{"formula": "monoclinic Ag₂RhSc₈", "sg": "C2/m", "xc": "DFT-r2SCAN", "distance to the convex hull [meV/atom]": 16, "cohesive energy Ec [eV atom⁻¹]": 4.25, "N(EF) [per eV per atom]": 0.48, "γ_band [mJ/(mol K²)]": 12.5, "volumetric mass density [g/cc]": 4.76}
{"formula": "triclinic In₂Au₅Ge", "sg": "P1", "xc": "DFT-r2SCAN", "distance to the convex hull [meV/atom]": 67, "cohesive energy Ec [eV atom⁻¹]": 3.30, "N(EF) [per eV per atom]": 0.31, "γ_band [mJ/(mol K²)]": 5.76, "volumetric mass density [g/cc]": 13.53, "formation energy with SOC [eV atom⁻¹]": -0.077}
{"formula": "Nb2V2CN3", "sg": "P3m1", "case": "(11-20) surface, 4.3 Å film", "xc": "PBEsol+DMFT", "Sommerfeld parameter γ [mJ/(mol K²)]": 18.608}
{"formula": "trigonal InGeTe₃", "sg": "P-31m", "xc": "self-consistent phonons (a learned potential corrected by r2SCAN+rVV10, on DFT's structure as the potential relaxed it when warm)", "SCPH stabilisation temperature with a machine-learned force field corrected to the r2SCAN level [K]": 0.0, "anharmonicity score at room temperature for classical nuclei from SCPH with an r²SCAN-corrected ML potential": 0.24, "static frequency of the softest cell-doubling mode at room temperature (SCPH, r2SCAN-corrected potential) [cm^-1]": 16, "lowest static optical phonon frequency at Γ (SCPH, r²SCAN-corrected potential, 300 K) [cm^-1]": 33, "minimum static SCPH frequency in the supercell at room temperature with a machine-learned potential corrected to r2SCAN [cm^-1]": 16, "lattice vibrational entropy at room temperature (SCPH, ML force field corrected to r2SCAN) [J/(mol K)]": 221.5}